Simulation summary

Al₂Ga₅InS₈ [P3m1, no. 156] by PET-OMAD-S+D3(BJ) (machine-learned potential) => conventional cell volume 332.0 Å³, number of formula units Z 1
Ag₂BeCl₄ [I4̄2m, no. 121] by GFN1-xTB (tight binding) => unit cell volume (Z = 2) 375.2 Å³
PuFr₂Cl₆ [P3̄m1, no. 164] by r2SCAN+rVV10 => unit cell volume 292.2 Å³, number of formula units Z 1, volume per atom 32.47 Å³
AlB2-type NbB₂ by PBEsol => unit cell volume 27.30 Å³, number of atoms in the cell 3
Cr₃TiW₂ [Amm2, no. 38] by r2SCAN+rVV10 => volume of the unit cell (Z = 2) 161.8 Å³
SnHf₂S₆ [P3̄m1, no. 164] by r2SCAN+rVV10 => unit-cell volume (9 atoms) 203.4 Å³, volume per atom 22.60 Å³
AgOsTaO₆ [P312, no. 149] by PBEsol => cell volume V (9 atoms) 111.3 Å³
In4HgTe3 [P2/c] by r2SCAN => volume of the conventional unit cell 482.2 Å³, number of formula units Z 2
stannite HgCu₂GeS₄ [I4̄2m, no. 121] by optB88-vdW => volume of the conventional unit cell (Z = 2) 328.5 Å³
BiSnAg₂Au [P3m1, no. 156] by MACE-MPA-0 (machine-learned potential) => unit-cell volume 124.9 Å³, number of atoms in the cell 5
BiAlO3 [P21] by r2SCAN => cell volume V (Z = 2) 147.4 Å³
WNiO₄ [P2/c, no. 13] by PBEsol (remark: not the ground state) => unit cell volume 124.7 Å³, number of formula units Z 2, volume per atom 10.39 Å³